Calculated properties

Calculations on La2Rh3Pt (R-3m) with DFT-r2SCAN yield a permittivity at 633 nm (ε1) of -8.6 and a permittivity at 633 nm (ε2) of 26.

Calculations on a neutral Fe vacancy (site 2 of 2) in angelellite (Fe4As2O11) (34-atom simulation cell, with respect to the elemental phases) with DFT-r2SCAN (remark: not the ground state) yield a defect formation energy of 5.8 eV.

Calculations on PbAl2(SeO3)4 (P1) with r2SCAN shifted to the HSE06 gap with spin–orbit coupling yield a refractive index at 589 nm (at 21° from b) of 1.88, a refractive index at 589 nm (at 34° from c) of 1.98 and a refractive index at 589 nm (at 31° from a) of 2.01.

With PET-OMat-S (machine-learned potential), we obtain for Ru2Mo2Si3Ge (P4mm) an energy of formation of -0.3 eV per atom.

With r2SCAN with HSE06 band edges, we obtain for K2GeF6 (P-3m1) (remark: only lower bounds) a n type limit below conduction band of 1.51 eV.

With r2SCAN+rVV10, we obtain for NbN(110) (rock salt structure) with a Cu(001) overlayer a spacing of 1.98 Å.

Calculations on Tl3Bi2InSe6 (C2/m) with r2SCAN+rVV10 yield a field gradient Vzz (Bi) of 1.10 ×10²¹ V/m², a field gradient's asymmetry (Bi) of 0.51, a quadrupole coupling size (Bi) of 11.2 MHz, a highest NQR line (Bi) of 1.83 MHz, a field gradient Vzz (In) of 1.82 ×10²¹ V/m² and a field gradient's asymmetry (In) of 0.35.

With DFT-HSE06, we obtain for ZnNiTe3O8 (C2) an energy of formation of -1.2 eV per atom.

With DFT-r2SCAN, we obtain for the Ti3Ru(010) surface (Immm) (film thickness 6.7 Å) a density of states within about 0.2 eV of the Fermi level of 1.319 states/eV per atom.

With r2SCAN+rVV10, we obtain for GeSe2 (Ibam) a mean electron mass of 0.49 electron masses.

Calculations on TiTaPtAl5 (P4/mmm) with DFT-r2SCAN yield a density of 7.455 g/cm³, a mean distance to the nearest neighbour of 2.713 Å, a lattice constant a of 3.837 Å, a lattice constant c of 8.455 Å and a mean distance from the Pt site to its 12 nearest neighbours of 2.792 Å.

With DFT-r2SCAN, we obtain for K2ThTeO6 (Fm-3m) (at 600 K) a frequency below which heat is carried in 100 nm grains (50%) of 84 cm-1 and a frequency below which heat is carried in 100 nm grains (90%) of 180 cm-1.

Calculations on Cd3Te2Se (Cc) with derived from HSE06 and from an estimate of the branch point (r2SCAN+rVV10) yield a shifted height of the branch point above the valence-band top of 1.190 eV.

Calculations on Nb5Ga2Sn (Fmmm) with DFT-r2SCAN yield a states at the Fermi level per eV per atom of its element (Nb 4d) of 0.91, a states at the Fermi level per eV per atom of its element (Ga 4s) of 0.016, a states at the Fermi level per eV per atom of its element (Ga 4p) of 0.17, a states at the Fermi level per eV per atom of its element (Sn 5s) of 0.022 and a states at the Fermi level per eV per atom of its element (Sn 5p) of 0.14.

Calculations on CaLaMo2O8 (I-4) with r2SCAN+U and HSE06 yield a static permittivity of 15.

Calculations on BiCuTe2 (Pnma) with r2SCAN shifted to the HSE06 gap with spin–orbit coupling yield a refractive index at long wavelengths of 4.78, an electronic permittivity of 22.9, a refractive index at 589 nm of 4.44, a birefringence at long wavelengths of 0.806, a birefringence at 589 nm of 0.428 and an onset of direct absorption at 1 per μm of 0.68 eV.